Simulation summary

Compound & Space group & Theory & Result \\
\hline
Hg1 S2 Ta1 & P-6m2, No. 187 & HSE & cell volume 91.84 Å³; number of atoms in the cell 4 \\
ordered In0.25Ga0.75As0.5Sb0.25P0.25 & Pm, No. 6 & PET-MAD-S 1.6 (machine-learned potential) & cell volume (8 atoms) 200.5 Å³ \\
F1 Mo1 Na1 O3 & P21/m, No. 11 & r²SCAN & cell volume (Z = 2) 161.4 Å³ \\
Ge1 Hf1 O5 Sr1 & C2/c, No. 15 & PBE0 & cell volume 449.6 Å³; number of atoms in the cell 32 \\
Ag1 As1 Fe1 & P4/nmm, No. 129 & MACE-MPA-0 (machine-learned potential) & cell volume 92.60 Å³; number of atoms in the cell 6 \\
lithium iodide (LiI) & Fm-3m, No. 225 & RPBE & cell volume (Z = 4) 233.2 Å³ \\
As1 O8 V1 Y2 & I-4, No. 82 & GGA-PBEsol & cell volume 278.4 Å³; number of formula units Z 2; volume per atom 11.60 Å³ \\
luzonite-type InGa3P4 & P-43m, No. 215 & DFT-LDA & cell volume 167.6 Å³; number of formula units Z 1 \\
K3 Nb2 O8 Sc1 & P-3m1, No. 164 & r²SCAN & cell volume (14 atoms) 228.5 Å³; volume per atom 16.32 Å³ \\
Ag1 Au1 Na2 S2 & P-6m2, No. 187 & WC & cell volume 123.0 Å³; number of atoms in the cell 6 \\
As1 B1 In3 P3 & Amm2, No. 38 & BEEF-vdW & cell volume (Z = 2) 374.0 Å³ \\
Ga1 Ir1 Ni1 Sc1 & P63mc, No. 186 & PET-OMat-S (machine-learned potential) & cell volume 126.7 Å³; number of atoms in the cell 8 \\
La2TeSeS & P2/m & SCAN+rVV10 & cell volume (10 atoms) 338.3 Å³; volume per atom 33.83 Å³ \\
LiRhVO4 & Imma & r²SCAN & cell volume (28 atoms) 285.0 Å³ \\
Heusler ZrPd2Al & Fm-3m, No. 225 & GGA-PBEsol & cell volume (Z = 4) 260.4 Å³ \\
Mg2 S1 Te1 & P4/mmm, No. 123 & PET-OMAD-S (machine-learned potential) & cell volume 87.26 Å³; number of formula units Z 1 \\
Co1 Ru3 & P63/mmc, No. 194 & SevenNet-l3i5 (machine-learned potential) & cell volume (Z = 2) 105.6 Å³ \\
Cr3 N6 Nb1 Ta2 & P31m, No. 157 & r²SCAN & cell volume 143.2 Å³; number of formula units Z 1 \\
Cd1 Cs1 Sb1 & P4/nmm, No. 129 & r²SCAN+rVV10 & cell volume (6 atoms) 215.1 Å³; volume per atom 35.85 Å³ \\
Co4 Rh1 & I4/m, No. 87 & r²SCAN & cell volume 116.5 Å³; number of atoms in the cell 10; volume per atom 11.65 Å³ \\
Mg3 N3 Sm1 & R3m, No. 160 & r²SCAN & cell volume (hexagonal axes, 21 atoms) 294.4 Å³; volume per atom 14.02 Å³ \\
Au2 Co1 Ir1 La5 & Cmc21, No. 36 & r²SCAN & cell volume (Z = 4) 990.0 Å³ \\
O6 Pb2 Ru1 Ti1 & P4/mmm, No. 123 & SevenNet-0 (machine-learned potential) & cell volume 125.6 Å³; number of formula units Z 1 \\
wurtzite GeC & P63mc & GFN1-xTB (tight binding) & cell volume (4 atoms) 49.71 Å³; volume per atom 12.43 Å³ \\